Simulation summary

Formula, Space group, Method, Result
monoclinic hafnia, -, WC, unit cell volume 136.5 Å³; number of formula units Z 4; volume per atom 11.38 Å³
V4LiKO8, C2/m, r²SCAN+U, unit cell volume 303.5 Å³; number of atoms in the cell 28; volume per atom 10.84 Å³
defect chalcopyrite Al2CdTe4, I-4, DFT (LDA), volume of the conventional unit cell 427.0 Å³; number of atoms in the cell 14
Pt2Rb, Fd-3m, DFT-r2SCAN, cell volume V 491.8 Å³; number of formula units Z 8
Al3GaSbAs3, Amm2, PET-OMat-S (machine-learned potential), volume of the unit cell 404.5 Å³; number of formula units Z 2; volume per atom 25.28 Å³
antimony(III) oxide (Sb2O3), Pccn, DFT-PBEsol, conventional cell volume (20 atoms) 325.6 Å³
SrCo2, Fd-3m, DFT-PBEsol, unit-cell volume 392.6 Å³; number of formula units Z 8
Al5PtWNb, Pmm2, DFT-PBEsol, unit cell volume 121.4 Å³; number of atoms in the cell 8
MoWC, Pca21, DFT-r2SCAN, unit cell volume (Z = 4) 149.0 Å³; volume per atom 12.42 Å³
TaSiAs, P4/nmm, DFT-PBE, cell volume V 98.12 Å³; number of formula units Z 2
SrHgO2, P63/mmc, DFT-r2SCAN, volume of the unit cell (8 atoms) 161.7 Å³
AlNiY, P-62m, PBE+D3, volume of the conventional unit cell 158.8 Å³; number of atoms in the cell 9